AgCaSb2 (P4/nmm) was studied in r²SCAN+rVV10, where its Ag–Sb nearest-neighbor distance equals 2.83 Å, its Sb–Sb nearest-neighbor distance equals 3.11 Å and its Ca–Sb nearest-neighbor distance equals 3.23 Å.

Within r²SCAN+rVV10, KYSiSe4 (P21) is found to have a Si–Se nearest-neighbor distance of 2.24 Å, an Y–Se nearest-neighbor distance of 2.90 Å and a K–Se nearest-neighbor distance of 3.28 Å.

Al4Ba2CuSi3 (P-4m2) was studied in r2SCAN, where its Al–Si nearest-neighbor distance equals 2.56 Å, its Cu–Al nearest-neighbor distance equals 2.56 Å and its Ba–Cu nearest-neighbor distance equals 3.41 Å.

Ba4Mg3Zn (Pmm2) was studied in r2SCAN, where its Mg–Zn nearest-neighbor distance equals 3.01 Å, its Mg–Mg nearest-neighbor distance equals 3.10 Å, its Ba–Zn nearest-neighbor distance equals 3.45 Å and its Ba–Mg nearest-neighbor distance equals 3.55 Å.

monoclinic GaTe was studied in r²SCAN+rVV10, where its Ga–Ga nearest-neighbor distance equals 2.42 Å and its Ga–Te nearest-neighbor distance equals 2.64 Å.

Within r2SCAN, La5Co2Ga (I4/mcm) is found to have a La–Co nearest-neighbor distance of 2.99 Å and a La–Ga nearest-neighbor distance of 3.34 Å.

Mg2Ir2Ga (Immm) was studied in r2SCAN, where its Ir–Ga nearest-neighbor distance equals 2.47 Å and its Mg–Ir nearest-neighbor distance equals 2.77 Å.

CrMnSb2 (P-3m1) was studied in r2SCAN, where its Cr–Sb nearest-neighbor distance equals 2.78 Å and its Mn–Sb nearest-neighbor distance equals 2.81 Å.

La3PSe2 (C2/c) was studied in r²SCAN+rVV10, where its La–P nearest-neighbor distance equals 2.95 Å and its La–Se nearest-neighbor distance equals 3.03 Å.

Within r2SCAN, Mg4Ni3Pd (R-3m) is found to have a Mg–Ni nearest-neighbor distance of 2.60 Å and a Mg–Pd nearest-neighbor distance of 2.66 Å.

O4V2Zn (P1) was studied in r²SCAN+U, where its V–O nearest-neighbor distance equals 1.90 Å and its Zn–O nearest-neighbor distance equals 1.96 Å.

InLa5Ni2 (I4/mcm) was studied in r2SCAN, where its Ni–Ni nearest-neighbor distance equals 2.80 Å, its La–Ni nearest-neighbor distance equals 2.95 Å and its La–In nearest-neighbor distance equals 3.45 Å.

Ag3Ba2InSn4 (P-4m2) was studied in r2SCAN, where its Ag–Sn nearest-neighbor distance equals 2.76 Å, its In–Sn nearest-neighbor distance equals 2.92 Å and its Ba–Sn nearest-neighbor distance equals 3.64 Å.

BaMn2CmO5 (P4/mmm) was studied in r²SCAN+U, where its Mn–O nearest-neighbor distance equals 2.02 Å, its shortest Cm–O bond length equals 2.48 Å and its Ba–O nearest-neighbor distance equals 2.81 Å.

Within r2SCAN, MnO8OsPb2 (Cmmm) is found to have an Os–O nearest-neighbor distance of 1.86 Å, a Mn–O nearest-neighbor distance of 1.89 Å and a Pb–O nearest-neighbor distance of 2.17 Å.

Sc6GeSi2S3 (C2/m) was studied in r2SCAN, where its Sc–Si nearest-neighbor distance equals 2.67 Å, its Sc–S nearest-neighbor distance equals 2.68 Å and its Sc–Ge nearest-neighbor distance equals 2.69 Å.